1. usovite (Ba₂CaMgAl₂F₁₄), (310)-oriented surface, terminated by 3 F, with 2 F beneath: r²SCAN surface energy γ 0.53 J/m²